Computed values

SrMn6As4 (P-6m2) | r²SCAN | spin polarization at E$_{F}$: 98 %
Sr3CeTi4O12 (Pm) | r2SCAN+U | spin polarization at E$_{F}$: -89 %